DFT results

formula, symmetry, functional, saturation magnetic polarisation Js [T]
Na3CaMgCr3Si8O24, P2, r2SCAN+U, 0.25